We ran DFT-PBEsol on rhombohedral Mg<sub>3</sub>Zn<sub>4</sub>S<sub>7</sub> (space group No. 160) and found that its lowest zone-centre optic mode frequency (negative when imaginary) is 30.62 1/cm, its mean electronic dielectric constant ε<sub>∞</sub> is 5.212, its mean long-wavelength refractive index is 2.283 and its birefringence Δn (n<sub>e</sub> − n<sub>o</sub>) is -0.044.
When HgAlBr4 (space group P-1) is calculated with r²SCAN+rVV10, the hull distance is 0.0 meV per atom, the crystal binding energy relative to isolated atoms is 2.75 eV/atom, the density is 4.93 g/cc and the formation energy with SOC is -1.006 eV/atom.
We ran DFT (r2SCAN) on tetragonal Sr<sub>5</sub>Ge<sub>2</sub>Sb (space group No. 140) and found that its modulus of rigidity is 26.2 GPa, its Young's modulus E is 62.8 GPa, its Poisson's coefficient ν is 0.20, its density is 4.34 g/cc, its hydrostatic bulk modulus is 34.2 GPa and its universal anisotropy index A^U is 0.18.
We ran DFT (r2SCAN) on rhombohedral Ba<sub>4</sub>SrCa<sub>3</sub>Te<sub>8</sub> (space group No. 166) and found that its hole conductivity effective mass (directional harmonic mean) is 0.401 mₑ and its mixing energy relative to BaSrTe<sub>2</sub> and BaCaTe<sub>2</sub> in the R-3m structure is 3.833 meV per atom.